Simulation summary

Task: estimate the r2SCAN meta-GGA result for Fr2KZrOF5 [I4mm, no. 107].
Answer: cell volume 413.0 Å³, number of atoms in the cell 20 and volume per atom 20.65 Å³